Calculations on CoPt$_{2}$Cu (No. 47) with EAM (force field) yield a cell volume of 51.36 Å³, a number of formula units Z of 1 and a volume per atom of 12.84 Å³.

With MACE-MPA-0 (machine-learned potential), we obtain for Ti$_{2}$TaNbC$_{4}$ (No. 25) a cell volume of 85.75 Å³ and a number of atoms in the cell of 8.